delta-Ga (R-3m); DFT-r2SCAN; conventional cell volume (hexagonal axes) 1199 Å³; number of atoms in the cell 66
lithium aluminum disulfide (I4̄2d, tetragonal); PET-OMAD-S (machine-learned potential); conventional cell volume 312.5 Å³; number of atoms in the cell 16
In3Ga4Sb7 (R3m); DFT-PBEsol; conventional cell volume (hexagonal axes) 1308 Å³; number of formula units Z 3
NiRu₂TiSi₂ (P4mm, tetragonal); DFT-PBEsol; conventional cell volume 75.51 Å³; number of atoms in the cell 6
Zn4Te3S (P-43m); DFT-r2SCAN; conventional cell volume (8 atoms) 209.2 Å³
Al₄GaScIn₂O₁₂ (P1, triclinic); SevenNet-0 (machine-learned potential); conventional cell volume (Z = 1) 232.0 Å³
ZrScP₂ (P4/mmm, tetragonal); DFT-PBEsol; conventional cell volume 71.70 Å³; number of atoms in the cell 4; volume per atom 17.93 Å³
MgSr₂RaSi₂O₈ (P3̄m1, trigonal); DFT-r2SCAN; conventional cell volume 187.0 Å³; number of formula units Z 1